Computed values

compound & symmetry & case & method & remark & result \\
\hline
La$_{2}$N$_{2}$Se & C2/c & p-type conduction & r²SCAN + spin-orbit coupling & The undoped crystal's own electrons and holes change the coefficient by 10 μV/K or more up to 10¹⁹ per cm³ at 900 K, and the second set's often at heavier doping and lower temperature too. Those values hang on the gap, and on giving electrons and holes the same relaxation time. r2SCAN usually makes a gap too narrow. HSE06 gives these bands a gap of 1.28 eV & peak thermoelectric power factor per relaxation time at room temperature 22 ×10¹⁰ W/(m K² s); peak thermoelectric power factor per relaxation time at 600 K 45 ×10¹⁰ W/(m K² s); peak thermoelectric power factor per relaxation time at 900 K 67 ×10¹⁰ W/(m K² s) \\
pyrochlore silver antimonate & - & p-type conduction & HSE06 + spin-orbit coupling & The holes are so heavy that they may hop rather than move in bands, which the calculation assumes & peak thermoelectric power factor per relaxation time at room temperature 19 ×10¹⁰ W/(m K² s); peak thermoelectric power factor per relaxation time at 600 K 26 ×10¹⁰ W/(m K² s); peak thermoelectric power factor per relaxation time at 900 K 28 ×10¹⁰ W/(m K² s) \\
ZnIr$_{2}$Se$_{4}$ & Fd$\bar{3}$m & p-type conduction & r²SCAN + spin-orbit coupling & The undoped crystal's own electrons and holes change the coefficient by 10 μV/K or more up to 10¹⁸ per cm³ at 600 K and up to 10¹⁹ at 900 K, and the second set's often at heavier doping and lower temperature too. Those values, of which some even have their sign reversed, hang on the gap, and on giving electrons and holes the same relaxation time. r2SCAN usually makes a gap too narrow. HSE06 gives these bands a gap of 1.59 eV & peak thermoelectric power factor per relaxation time at room temperature 31 ×10¹⁰ W/(m K² s); peak thermoelectric power factor per relaxation time at 600 K 51 ×10¹⁰ W/(m K² s); peak thermoelectric power factor per relaxation time at 900 K 60 ×10¹⁰ W/(m K² s) \\
wurtzite magnesium selenide & - & p-type conduction & HSE06 + spin-orbit coupling & - & peak thermoelectric power factor per relaxation time at room temperature 7.5 ×10¹⁰ W/(m K² s); peak thermoelectric power factor per relaxation time at 600 K 22 ×10¹⁰ W/(m K² s); peak thermoelectric power factor per relaxation time at 900 K 42 ×10¹⁰ W/(m K² s) \\
LiIrSn$_{4}$ & I4/mcm & p-type conduction & r²SCAN + spin-orbit coupling & The undoped crystal's own electrons and holes change the coefficient by 10 μV/K or more up to 10²¹ per cm³ at 300 K, up to 10²¹ at 600 K and up to 10²¹ at 900 K, and the second set's often at heavier doping and lower temperature too. Those values, of which some even have their sign reversed, hang on the overlap, and on giving electrons and holes the same relaxation time. HSE06 gives these bands no gap & peak thermoelectric power factor per relaxation time at room temperature 8.7 ×10¹⁰ W/(m K² s); peak thermoelectric power factor per relaxation time at 600 K 11 ×10¹⁰ W/(m K² s); peak thermoelectric power factor per relaxation time at 900 K 8.1 ×10¹⁰ W/(m K² s) \\
NH$_{4}$BePO$_{4}$ (ammonium beryllium phosphate) & Pna2$_{1}$ & p-type conduction & HSE06 + spin-orbit coupling & - & peak thermoelectric power factor per relaxation time at room temperature 9.5 ×10¹⁰ W/(m K² s); peak thermoelectric power factor per relaxation time at 600 K 14 ×10¹⁰ W/(m K² s); peak thermoelectric power factor per relaxation time at 900 K 15 ×10¹⁰ W/(m K² s) \\
Ag$_{6}$Te$_{2}$Se & C2/m & p-type conduction & HSE06 + spin-orbit coupling & - & largest ratio of power factor to scattering time at room temperature with a thermopower of at least 100 μV/K in magnitude 4.2 ×10¹⁰ W/(m K² s); largest ratio of power factor to scattering time at 600 K with a thermopower of at least 100 μV/K in magnitude 15 ×10¹⁰ W/(m K² s); largest ratio of power factor to scattering time at 900 K with a thermopower of at least 100 μV/K in magnitude 32 ×10¹⁰ W/(m K² s) \\
Ca$_{3}$P$_{4}$ & Fdd2 & p-type conduction & HSE06 + spin-orbit coupling & - & peak thermoelectric power factor per relaxation time at room temperature 15 ×10¹⁰ W/(m K² s); peak thermoelectric power factor per relaxation time at 600 K 25 ×10¹⁰ W/(m K² s); peak thermoelectric power factor per relaxation time at 900 K 34 ×10¹⁰ W/(m K² s) \\
K2La2Ti3O10 & I4/mmm & holes & r²SCAN + spin-orbit coupling & - & peak thermoelectric power factor per relaxation time at room temperature 25 ×10¹⁰ W/(m K² s); peak thermoelectric power factor per relaxation time at 600 K 37 ×10¹⁰ W/(m K² s); peak thermoelectric power factor per relaxation time at 900 K 42 ×10¹⁰ W/(m K² s) \\
MgGa$_{2}$Se$_{2}$S$_{2}$ & R$\bar{3}$m & negative charge carriers (e⁻) & HSE06 + spin-orbit coupling & - & peak thermoelectric power factor per relaxation time at room temperature 4.2 ×10¹⁰ W/(m K² s); peak thermoelectric power factor per relaxation time at 600 K 18 ×10¹⁰ W/(m K² s); peak thermoelectric power factor per relaxation time at 900 K 39 ×10¹⁰ W/(m K² s) \\
Sr$_{5}$As$_{4}$ & Cmce & negative charge carriers (e⁻) & r²SCAN + spin-orbit coupling & The undoped crystal's own electrons and holes change the coefficient by 10 μV/K or more up to 10¹⁸ per cm³ at 600 K and up to 10¹⁹ at 900 K, and the second set's often at heavier doping and lower temperature too. Those values hang on the gap, and on giving electrons and holes the same relaxation time. r2SCAN usually makes a gap too narrow. HSE06 gives these bands a gap of 1.03 eV & peak thermoelectric power factor per relaxation time at room temperature 30 ×10¹⁰ W/(m K² s); peak thermoelectric power factor per relaxation time at 600 K 49 ×10¹⁰ W/(m K² s); peak thermoelectric power factor per relaxation time at 900 K 56 ×10¹⁰ W/(m K² s) \\
SrBi$_{6}$O$_{4}$(PO$_{4}$)$_{4}$ & P$\bar{1}$ & negative charge carriers (e⁻) & HSE06 + spin-orbit coupling & - & peak thermoelectric power factor per relaxation time at room temperature 10 ×10¹⁰ W/(m K² s); peak thermoelectric power factor per relaxation time at 600 K 12 ×10¹⁰ W/(m K² s); peak thermoelectric power factor per relaxation time at 900 K 12 ×10¹⁰ W/(m K² s) \\
UO$_{2}$(H$_{2}$AsO$_{4}$)$_{2}$·H$_{2}$O & C2/c & p-type conduction & r²SCAN + spin-orbit coupling & The holes are so heavy that they may hop rather than move in bands, which the calculation assumes & peak thermoelectric power factor per relaxation time at room temperature 5.1 ×10¹⁰ W/(m K² s); peak thermoelectric power factor per relaxation time at 600 K 4.8 ×10¹⁰ W/(m K² s); peak thermoelectric power factor per relaxation time at 900 K 4.3 ×10¹⁰ W/(m K² s) \\
Tl2Hg2PdCl8 & C2/m & electrons & HSE06 + spin-orbit coupling & - & peak thermoelectric power factor per relaxation time at room temperature 15 ×10¹⁰ W/(m K² s); peak thermoelectric power factor per relaxation time at 600 K 19 ×10¹⁰ W/(m K² s); peak thermoelectric power factor per relaxation time at 900 K 21 ×10¹⁰ W/(m K² s) \\
Mg$_{4}$P$_{6}$ON$_{12}$ & I$\bar{4}$3m & negative charge carriers (e⁻) & HSE06 + spin-orbit coupling & - & peak thermoelectric power factor per relaxation time at room temperature 3.1 ×10¹⁰ W/(m K² s); peak thermoelectric power factor per relaxation time at 600 K 7.7 ×10¹⁰ W/(m K² s); peak thermoelectric power factor per relaxation time at 900 K 12 ×10¹⁰ W/(m K² s) \\
Sr$_{3}$MoO$_{6}$ & P2$_{1}$/c & negative charge carriers (e⁻) & HSE06 + spin-orbit coupling & - & peak thermoelectric power factor per relaxation time at room temperature 11 ×10¹⁰ W/(m K² s); peak thermoelectric power factor per relaxation time at 600 K 27 ×10¹⁰ W/(m K² s); peak thermoelectric power factor per relaxation time at 900 K 34 ×10¹⁰ W/(m K² s) \\
Cs$_{6}$OCl$_{4}$ & R$\bar{3}$c & negative charge carriers (e⁻) & r²SCAN + spin-orbit coupling & - & peak thermoelectric power factor per relaxation time at room temperature 2.7 ×10¹⁰ W/(m K² s); peak thermoelectric power factor per relaxation time at 600 K 7.3 ×10¹⁰ W/(m K² s); peak thermoelectric power factor per relaxation time at 900 K 12 ×10¹⁰ W/(m K² s) \\
SnGe$_{7}$Te$_{8}$ & R3m & negative charge carriers (e⁻) & r²SCAN + spin-orbit coupling & The undoped crystal's own electrons and holes change the coefficient by 10 μV/K or more up to 10¹⁹ per cm³ at 600 K and up to 10¹⁹ at 900 K, and the second set's often at heavier doping and lower temperature too. Those values, of which some even have their sign reversed, hang on the gap, and on giving electrons and holes the same relaxation time. r2SCAN usually makes a gap too narrow. HSE06 gives these bands a gap of 0.53 eV & largest ratio of power factor to scattering time at room temperature with a thermopower of at least 100 μV/K in magnitude 7.9 ×10¹⁰ W/(m K² s) \\
AuTe2Cl & Cmcm & holes & r²SCAN + spin-orbit coupling & The undoped crystal's own electrons and holes change the coefficient by 10 μV/K or more up to 10²⁰ per cm³ at 300 K, up to 10²⁰ at 600 K and up to 10²⁰ at 900 K, and the second set's often at heavier doping and lower temperature too. Those values, of which some even have their sign reversed, hang on the overlap, and on giving electrons and holes the same relaxation time. r2SCAN can close a real gap. HSE06 gives these bands no gap & peak thermoelectric power factor per relaxation time at 600 K 7.3 ×10¹⁰ W/(m K² s); peak thermoelectric power factor per relaxation time at 900 K 14 ×10¹⁰ W/(m K² s) \\
Ca$_{3}$Zr$_{2}$O$_{7}$ & Cmcm & negative charge carriers (e⁻) & HSE06 + spin-orbit coupling & - & largest ratio of power factor to scattering time at 600 K with a thermopower of at least 100 μV/K in magnitude 14 ×10¹⁰ W/(m K² s) \\
CaSnV$_{2}$O$_{8}$ & C2/m & p-type conduction & HSE06 + spin-orbit coupling & - & peak thermoelectric power factor per relaxation time at room temperature 8.4 ×10¹⁰ W/(m K² s); peak thermoelectric power factor per relaxation time at 600 K 23 ×10¹⁰ W/(m K² s); peak thermoelectric power factor per relaxation time at 900 K 33 ×10¹⁰ W/(m K² s) \\
HgTeO$_{3}$ (mercury(II) tellurite) & P$\bar{1}$ & negative charge carriers (e⁻) & HSE06 + spin-orbit coupling & - & peak thermoelectric power factor per relaxation time at room temperature 9.7 ×10¹⁰ W/(m K² s); peak thermoelectric power factor per relaxation time at 600 K 21 ×10¹⁰ W/(m K² s); peak thermoelectric power factor per relaxation time at 900 K 27 ×10¹⁰ W/(m K² s) \\
MgSiP$_{2}$ (magnesium silicon phosphide) & Pna2$_{1}$ & p-type conduction & r²SCAN + spin-orbit coupling & - & largest ratio of power factor to scattering time at room temperature with a thermopower of at least 100 μV/K in magnitude 4.3 ×10¹⁰ W/(m K² s) \\
Cu$_{2}$ZnSiTeSe$_{3}$ & Cm & negative charge carriers (e⁻) & r²SCAN + spin-orbit coupling & The undoped crystal's own electrons and holes change the coefficient by 10 μV/K or more up to 10¹⁸ per cm³ at 900 K, and the second set's often at heavier doping and lower temperature too. Those values hang on the gap, and on giving electrons and holes the same relaxation time. r2SCAN usually makes a gap too narrow. HSE06 gives these bands a gap of 1.27 eV & peak thermoelectric power factor per relaxation time at room temperature 3.6 ×10¹⁰ W/(m K² s); peak thermoelectric power factor per relaxation time at 600 K 14 ×10¹⁰ W/(m K² s); peak thermoelectric power factor per relaxation time at 900 K 28 ×10¹⁰ W/(m K² s) \\
Ca$_{3}$Ga$_{4}$O$_{9}$ & Cmm2 & p-type conduction & HSE06 + spin-orbit coupling & The holes are so heavy that they may hop rather than move in bands, which the calculation assumes & peak thermoelectric power factor per relaxation time at room temperature 3.4 ×10¹⁰ W/(m K² s); peak thermoelectric power factor per relaxation time at 600 K 3.4 ×10¹⁰ W/(m K² s); peak thermoelectric power factor per relaxation time at 900 K 4.0 ×10¹⁰ W/(m K² s) \\
SeS (selenium monosulfide) & C2 & p-type conduction & HSE06 + spin-orbit coupling & - & peak thermoelectric power factor per relaxation time at room temperature 8.8 ×10¹⁰ W/(m K² s); peak thermoelectric power factor per relaxation time at 600 K 25 ×10¹⁰ W/(m K² s); peak thermoelectric power factor per relaxation time at 900 K 42 ×10¹⁰ W/(m K² s) \\
GaAl3As4 & P-43m & holes & r²SCAN + spin-orbit coupling & - & largest ratio of power factor to scattering time at room temperature with a thermopower of at least 100 μV/K in magnitude 8.9 ×10¹⁰ W/(m K² s); largest ratio of power factor to scattering time at 600 K with a thermopower of at least 100 μV/K in magnitude 36 ×10¹⁰ W/(m K² s) \\
SrV2O6 & P-31m & holes & r²SCAN + spin-orbit coupling & - & peak thermoelectric power factor per relaxation time at room temperature 28 ×10¹⁰ W/(m K² s); peak thermoelectric power factor per relaxation time at 600 K 48 ×10¹⁰ W/(m K² s); peak thermoelectric power factor per relaxation time at 900 K 55 ×10¹⁰ W/(m K² s) \\
PrBi (praseodymium bismuthide) & Fm$\bar{3}$m & negative charge carriers (e⁻) & r²SCAN + spin-orbit coupling & The undoped crystal's own electrons and holes change the coefficient by 10 μV/K or more up to 10²¹ per cm³ at 300 K, up to 10²¹ at 600 K and up to 10²¹ at 900 K, and the second set's often at heavier doping and lower temperature too. Those values hang on the overlap, and on giving electrons and holes the same relaxation time. r2SCAN can close a real gap. In the DFT code and without spin-orbit coupling, HSE06 gives these bands no gap & peak thermoelectric power factor per relaxation time at room temperature 2.2 ×10¹⁰ W/(m K² s); peak thermoelectric power factor per relaxation time at 600 K 8.5 ×10¹⁰ W/(m K² s); peak thermoelectric power factor per relaxation time at 900 K 18 ×10¹⁰ W/(m K² s) \\
SrSi$_{7}$N$_{10}$ & Pc & negative charge carriers (e⁻) & r²SCAN + spin-orbit coupling & - & peak thermoelectric power factor per relaxation time at room temperature 2.8 ×10¹⁰ W/(m K² s); peak thermoelectric power factor per relaxation time at 600 K 7.2 ×10¹⁰ W/(m K² s); peak thermoelectric power factor per relaxation time at 900 K 13 ×10¹⁰ W/(m K² s) \\
Pd$_{2}$In$_{2}$O$_{7}$ & Fd$\bar{3}$m & negative charge carriers (e⁻) & HSE06 + spin-orbit coupling & - & peak thermoelectric power factor per relaxation time at room temperature 17 ×10¹⁰ W/(m K² s); peak thermoelectric power factor per relaxation time at 600 K 27 ×10¹⁰ W/(m K² s); peak thermoelectric power factor per relaxation time at 900 K 31 ×10¹⁰ W/(m K² s) \\
Cd$_{2}$Si$_{2}$AsP$_{3}$ & C2 & p-type conduction & r²SCAN + spin-orbit coupling & - & largest ratio of power factor to scattering time at room temperature with a thermopower of at least 100 μV/K in magnitude 21 ×10¹⁰ W/(m K² s) \\